DFT results

| formula | space group | theory | remark | result |
|---|---|---|---|---|
| rhombohedral BiSbSTe2 | No. 160 | r²SCAN+rVV10+SOC | - | volume of the unit cell (hexagonal axes) 456.7 Å³; number of atoms in the cell 15 |
| rhombohedral Ni3Zn3Ge | No. 166 | r2SCAN | - | volume of the unit cell (hexagonal axes) 272.1 Å³; number of formula units Z 3; volume per atom 12.96 Å³ |
| cubic AgPdAl2 | No. 225 | EAM (force field) | - | volume of the unit cell (Z = 4) 271.4 Å³ |
| orthorhombic Si3C | No. 42 | MEAM (force field) | doubtful: it relaxed to a cell whose proportions differ from the given one's by over 8% | volume of the unit cell 257.8 Å³; number of atoms in the cell 16 |